Computed values

CaSO4(001) on CaF2(111) by r²SCAN+rVV10 → work of separation 0.62 J/m², shortest distance across 2.13 Å, interface dipole 0.02 eV
dimanganese antimonide in F-43m, double counting: fixed, kelvin: 600 by r²SCAN+DMFT at 600 K with a fixed double counting → magnetic ions' share of the states at the poorer edge of the gap by DMFT, taken as 0 if there is no gap or a wide band sets it 0.00 %
Sc4SeTe2 in R-3m, -1% biaxial strain in the (11-20) plane by DFT-PBEsol → volume 23.2 Å³/atom
orthorhombic lithium orthothiostannate by DFT-r2SCAN → elastic constant (C11) 58.2 GPa, elastic constant (C12) 22.7 GPa, elastic constant (C13) 21.5 GPa, elastic constant (C22) 58.0 GPa, elastic constant (C23) 17.8 GPa, elastic constant (C33) 59.3 GPa
dicopper antimonide in P4/nmm by r²SCANh → formation energy 0.00 eV/atom; vs observed: formation enthalpy = -12.6 kJ/mol, or -0.0435 eV/atom (298 K)
C8H13NO3S in P2_1 by r²SCAN+rVV10 → electrons per atom (filled shells, C 2p) 2.9, band centre from the valence band top (filled shells, C 2p) -4.49 eV, electrons per atom (filled shells, H 1s) 0.7, band centre from the valence band top (filled shells, H 1s) -4.80 eV, electrons per atom (filled shells, O 2p) 4.6, band centre from the valence band top (filled shells, O 2p) -3.80 eV
MgZnMn2O6 in R3 by r²SCAN+U → isochoric specific heat at 298 K 0.607 J/(g K)
CaYAl3O7 in Cmm2 by DFT-r2SCAN (remark: signs depend on the cell's orientation) → ions' part of the Pockels coefficient (r51) 0.40 pm/V, ions' part of the Pockels coefficient (r33) 0.39 pm/V, ions' part of the Pockels coefficient (r42) -0.27 pm/V, ions' part of the Pockels coefficient (r13) 0.20 pm/V, ions' part of the Pockels coefficient (r23) 0.21 pm/V
(110) BaCu3InS4 surface in Ama2, 3 S termination above CuS by DFT-r2SCAN → tensile surface stress averaged over directions 1.0 N/m
AgGaP2S6 in C2, 2D slab, number of layers: 2 by HSE06+D3 → cleavage energy 0.23 J/m2
Y6SnSb2 in P-62m by r²SCAN+rVV10 → mean Bader basin volume (Y) 20.9 Å³, mean Bader basin volume (Sn) 43.2 Å³, mean Bader basin volume (Sb) 43.6 Å³
Mn2FeGeC in C2/m by DFT-r2SCAN → net magnetic moment 0.00 μB/atom
Ba2Pt in R-3m by PET-OMAD-S (machine-learned potential) → elastic constant C11 32.27 GPa, elastic constant C12 9.36 GPa, elastic constant C13 10.66 GPa, elastic constant C33 19.42 GPa, elastic constant C44 -9.39 GPa
Rb2CaCdAs2 in P-4m2 by PET-MAD-S 1.6 (machine-learned potential) → elastic constant C44 11.53 GPa, Poisson's ratio (Hill average) 0.246, longitudinal speed of sound in a polycrystal 3.349 km/s, transverse speed of sound in a polycrystal 1.944 km/s, elastic Debye temperature 203.0 K
YBi2FeO6 in R3 by r²SCAN+U → mean on site force constant (Y) 254 N/m, mean on site force constant (Bi) 178 N/m, mean on site force constant (Fe) 210 N/m, mean on site force constant (O) 142 N/m
Ba4AgIn3 in P4/mmm by DFT-r2SCAN → log moment slope with log volume 11.7, hydrostatic bulk modulus 22.8 GPa
MgPd2ZnAl2 in P-3m1 by DFT-r2SCAN → states at the Fermi level 0.21 per eV per atom
IrPtZn4Ge2 in P-6m2 by DFT-r2SCAN → shear modulus 44.2 GPa, Young's modulus 120 GPa, Poisson ratio 0.36, density 10.6 g/cm³, hydrostatic bulk modulus 140 GPa, universal anisotropy index 1.4
2H-molybdenum disulfide in P6_3/mmc, selenium–nitrogen defect pair (Se_S–N_S) by DFT-HSE06 → binding energy (positive if they attract) (N_S(0) + Se_S(0) → N_S–Se_S(0)) 0.03 eV
Ca2MnVO6 in P2_1/m by r²SCAN+U → shear modulus 88.5 GPa, Young's modulus 225 GPa, Poisson ratio 0.27, density 4.30 g/cm³, hydrostatic bulk modulus 161 GPa, universal anisotropy index 0.37
KBaBP2O8 in Cc by DFT-r2SCAN → quadrupole coupling size (Ba) 61.5 MHz, highest NQR line (Ba) 34.6 MHz, field gradient Vzz (B) -0.092 ×10²¹ V/m², field gradient's asymmetry (B) 0.95, quadrupole coupling size (B) 0.090 MHz, highest NQR line (B) 0.051 MHz
Rb2Cu2US4 in C2/m by DFT-r2SCAN → band centre from the valence band top (filled shells, U 5f) -0.97 eV, electrons per atom (filled shells, S 3p) 4.8, band centre from the valence band top (filled shells, S 3p) -3.70 eV
CaHgO2 in R-3m, electron carriers by HSE06+SOC → Seebeck coefficient at 300 K (doping 1e+18 per cm³) -599 μV/K, Seebeck coefficient at 300 K (doping 1e+19 per cm³) -402 μV/K, Seebeck coefficient at 300 K (doping 1e+20 per cm³) -210 μV/K, Seebeck coefficient at 300 K (doping 1e+21 per cm³) -65 μV/K
P-6m2 WC(10-10) on I4/mmm Bi2O2Se(103) by r²SCAN+rVV10 (remark: this method failed a lab check: work of separation) → work of separation 1.40 J/m²
Cs2Fe2Br7 in Cm by r²SCAN+U+rVV10 shifted to the HSE06 gap → refractive index at 589 nm (at 17° from c) 1.86, refractive index at 589 nm (along b) 1.87, refractive index at 589 nm (at 48° from a) 4.16
Pm-3m Pd3Sn(100) on Pnma LaAsTe(001) by r²SCAN+rVV10 → shortest distance across 2.63 Å, interface dipole 1.14 eV
Zr2ON2 in P1, interstitial O, in the growth that favours it most by r²SCAN with HSE06 band edges (remark: further charges may be stable) → formation energy with Fermi level at valence band top (charge -2) 5.00 eV
Sr5Ni2Pd11 in P-6m2 by DFT-r2SCAN (remark: the magnetic order is undecided) → largest atomic moment 0.84 μB, magnetisation 0.07 T, size of the spin polarisation at Fermi level 52 %, lead of parallel spins over the best other order 0.0 meV per magnetic atom
(100) TiTaC2 surface in P4/mmm, a half-occupied layer of TaC termination above TiC by DFT-r2SCAN → tensile surface stress averaged over directions 1.0 N/m
MgAl10O16 in R3m by an optimally tuned hybrid (PBE-based) → tuned share of exact exchange at short range 36.9 %, spread of the Wannier function that it's tuned on 0.82 Å²
Mn3Ga2O8 in C2/m, start: r²SCAN by spin-polarised G0W0 from r²SCAN (with PBEsol+U's spin-orbit coupling added) → band gap by G0W0 from r2SCAN with spin-orbit coupling 2.67 eV, splitting of the conduction edge between the spins by G0W0 from r2SCAN with spin-orbit coupling 0.00 eV, margin from the conduction edge up to the lowest empty d level by G0W0 from r2SCAN with spin-orbit coupling 0.00 eV
In2ZrTi in P4mm by WC → density of states within about 0.2 eV of the Fermi level 0.880 states/eV per atom, mean Fermi velocity 3.030 10⁵ m/s